Simulation summary

| Compound | Space group | Case | Theory | Result |
|---|---|---|---|---|
| TaRuCoZn | #216 | - | LDA | lowest zone-centre optic mode frequency (negative when imaginary) 177.7 cm⁻¹ |
| Ca2MgPtO6 | P21/c | at 300 K | r²SCAN | frequency at 50% cumulative lattice thermal conductivity 73 cm⁻¹; frequency at 90% cumulative lattice thermal conductivity 150 cm⁻¹ |
| C₁₆H₁₂N₂OS | #2 | - | r2SCAN+rVV10 | E above hull 235 meV/atom; cohesion energy 5.23 eV per atom; mass per unit volume 1.45 g/cm³ |
| Cs4CuGe2O7 | P-1 | - | r2SCAN+U | E above hull 8 meV/atom; mass per unit volume 4.59 g/cm³ |
| MgCr₇(SO₄)₁₂ | #1 | - | r2SCAN+U | orbital-resolved DOS at EF for Cr 3d (eV⁻¹ per Cr atom) 0.88; orbital-resolved DOS at EF for S 3p (eV⁻¹ per S atom) 0.004; orbital-resolved DOS at EF for O 2p (eV⁻¹ per O atom) 0.17 |
| Yb₃InC | #221 | ε_[111] = -0.5%, uniaxial | CHGNet 0.3.0 (machine-learned potential) | strain energy 0.086 meV/atom; longitudinal stress in uniaxial tension (+) or compression (−) -0.218 GPa |
| Pt₉Sn₂Ge | #123 | - | r²SCAN | interband part of Im ε(ω) at a photon energy of 3 eV 21; interband part of Im ε(ω) at a photon energy of 5 eV 9.3 |
| Ta₂CrB₂ | #127 | - | PBEsol + SOC | ρ (I ∥ a) at room temperature 34 uOhm cm; electrical resistivity along the c axis at room temperature 22 uOhm cm |
| MgAgAu₄Al₂ | #166 | - | r²SCAN | CIELAB lightness L* 88; CIELAB red-green coordinate a* -1; CIELAB yellow-blue coordinate b* -4; CIELAB chroma 4 |
| TaNi₂Zn | #123 | - | r²SCAN | Bader volume averaged over Ta sites 14.0 Å3; Bader volume averaged over Ni sites 12.9 Å3; Bader volume averaged over Zn sites 11.4 Å3 |
| Mo3Cu2Al3 | P3m1 | on the lattice of Ta3Cu2Al3 | revTPSS | calculated Eg 0.00 eV |
| YSeS | #71 | - | HSE | clamped-ion dielectric permittivity ε(∞) 6.74; refractive index (RI) 2.60; refractive index anisotropy (Δn) 0.316; reflectivity below the band gap 0.197; optical polarizability 11.3 Å³ per formula unit |